Q: What does r2SCAN+rVV10 shifted to the HSE06 gap give for monoclinic BeBr$_6$Mg$_2$ (#15)?
A: The refractive index at long wavelengths is 1.75, the electronic permittivity is 3.08, the refractive index at 589 nm is 1.78, the birefringence at long wavelengths is 0.025, the birefringence at 589 nm is 0.026 and the Abbe number is 37.

Q: What does r2SCAN+rVV10 shifted to the HSE06 gap give for monoclinic C$_{12}$H$_{11}$N$_5$O$_2$S (#7)?
A: The refractive index at long wavelengths is 1.93, the electronic permittivity is 3.73, the refractive index at 589 nm is 2.08, the birefringence at long wavelengths is 0.273, the birefringence at 589 nm is 0.353 and the onset of direct absorption at 1 per μm is 2.63 eV.

Q: What does r2SCAN shifted to the HSE06 gap give for 6H-Ba$_3$Ir$_2$LiO$_9$?
A: The refractive index at long wavelengths is 3.67, the electronic permittivity is 13.5, the birefringence at long wavelengths is 2.017, the birefringence at 589 nm is 3.081 and the onset of direct absorption at 1 per μm is 0.50 eV.

Q: What does r2SCAN+rVV10 shifted to the HSE06 gap give for monoclinic C$_{10}$H$_{17}$N$_3$O$_5$S (#4)?
A: The refractive index at long wavelengths is 1.85, the electronic permittivity is 3.43, the refractive index at 589 nm is 1.96, the birefringence at long wavelengths is 0.256, the birefringence at 589 nm is 0.369 and the Abbe number is 8.5.